Simulation summary

| formula | space group | functional | isochoric heat capacity (50 K) [J/(mol K)] | isochoric heat capacity (100 K) [J/(mol K)] | isochoric heat capacity (200 K) [J/(mol K)] | isochoric heat capacity (298 K) [J/(mol K)] | isochoric heat capacity (600 K) [J/(mol K)] | isochoric heat capacity (1000 K) [J/(mol K)] | measured |
|---|---|---|---|---|---|---|---|---|---|
| Gd2Hf2O5S2 | I4/mmm | DFT-r2SCAN | 48 | 120 | 195 | 228 | 260 | 268 | - |
| Eu3As2S8 | R-3c, No. 167 | r2SCAN+rVV10 | 107 | 196 | 273 | 298 | 317 | 321 | - |
| Na2ZnCl4 | Pnma, No. 62 | DFT-r2SCAN | 62.3 | 117.6 | 155.4 | 165.2 | 172.2 | 173.6 | - |
| K3Ni2F7 | I4/mmm | r2SCAN+U | 58 | 151 | 236 | 266 | 290 | 296 | - |
| Mg4AgZn | I422, No. 97 | DFT-r2SCAN | 42.6 | 96.0 | 132.0 | 141.6 | 147.6 | 148.8 | - |
| K2FeF5 | C2/m, No. 12 | r2SCAN+U | 46.4 | 103.2 | 155.2 | 175.2 | 192.8 | 196.8 | - |
| Ba2Mo3O10 | C2/m | r2SCAN+U | 63 | 138 | 237 | 290 | 346 | 363 | - |
| Mg7Si8O22(O2) | C2/m, No. 12 | DFT-r2SCAN | 51 | 195 | 460 | 624 | 842 | 920 | - |
| Sr6AlRu2O12 | C2/m, No. 12 | DFT-r2SCAN | 74 | 204 | 359 | 430 | 496 | 512 | - |
| NH4V(NH3)O(PO4) | P21, No. 4 | r2SCAN+U+rVV10 | 26 | 74 | 147 | 190 | 267 | 317 | - |
| Sr3SiO5 | P4/ncc | DFT-r2SCAN | 38.7 | 92.7 | 148.5 | 175.5 | 207.0 | 217.8 | - |
| PrCuIn | P-62m, No. 189 | DFT-r2SCAN | 37.2 | 61.2 | 71.1 | 73.2 | 74.4 | 74.7 | - |
| Ba | Im-3m | DFT-r2SCAN | 20.8 | 23.8 | 24.7 | 24.8 | 24.9 | 24.9 | heat capacity = 28.04 J/(mol K) (293 K) |
| CuHgInTe3 | Cm, No. 8 | r2SCAN+rVV10 | 76.8 | 120.6 | 141.0 | 145.8 | 148.8 | 149.4 | - |
| BeSnAsP | Cc, No. 9 | DFT-r2SCAN | 19.6 | 43.6 | 71.6 | 84.4 | 95.2 | 98.0 | - |
| MnOSe | Pnma, No. 62 | r2SCAN+rVV10 | 11.1 | 29.7 | 53.1 | 63.0 | 71.4 | 73.5 | - |
| Li2S | Pnma | DFT-r2SCAN | 7.5 | 27.3 | 53.1 | 63.3 | 71.7 | 73.8 | - |
| EuZn2Ge2 | P4/nmm | DFT-r2SCAN | 51.5 | 92.5 | 115.0 | 120.0 | 123.5 | 124.5 | - |
| Mn2AlCr3S8 | R-3m, No. 166 | DFT-r2SCAN | 43 | 144 | 265 | 307 | 337 | 344 | - |
| ZnNi9O10 | P-1, No. 2 | r2SCAN+U | 34 | 148 | 326 | 404 | 472 | 488 | - |
| Rb2Al2Sb3 | C2/m, No. 12 | r2SCAN+rVV10 | 83.3 | 128.8 | 158.9 | 166.6 | 172.9 | 173.6 | - |
| Zn2MnTa2O8 | C2/c, No. 15 | r2SCAN+U | 44 | 112 | 203 | 251 | 302 | 316 | - |
| alpha-Cu3V2O8 | P-1 | DFT-r2SCAN | 43 | 108 | 194 | 240 | 296 | 313 | - |
| AgMg(CO3)2 | P-1, No. 2 | DFT-r2SCAN | 23 | 68 | 124 | 155 | 206 | 230 | - |
| SrCaSn2O6 | Pmc21, No. 26 | DFT-r2SCAN | 29 | 88 | 163 | 199 | 234 | 244 | - |
| Sc2CoSi2 | C2/m | DFT-r2SCAN | 13.5 | 52.5 | 95.5 | 109.5 | 120.5 | 123.0 | - |
| Zn3In2Se6 | R3 | r2SCAN+rVV10 | 102 | 189 | 248 | 262 | 271 | 273 | - |
| Al2TeS4 | I4/m, No. 87 | DFT-r2SCAN | 37.8 | 81.9 | 130.9 | 151.2 | 168.0 | 172.2 | - |
| Ba2PbO3 | P-1, No. 2 | DFT-r2SCAN | 49.8 | 88.8 | 122.4 | 135.0 | 145.8 | 148.2 | - |
| ZrSn2 | Fddd, No. 70 | DFT-r2SCAN | 28.8 | 55.8 | 69.3 | 72.3 | 74.1 | 74.7 | - |
| YRu2Ge2 | I4/mmm, No. 139 | DFT-r2SCAN | 32.5 | 74.5 | 107.0 | 116.0 | 122.5 | 124.0 | - |
| MgPd2PtO6 | Cmmm, No. 65 | DFT-r2SCAN | 21 | 65 | 138 | 182 | 228 | 241 | - |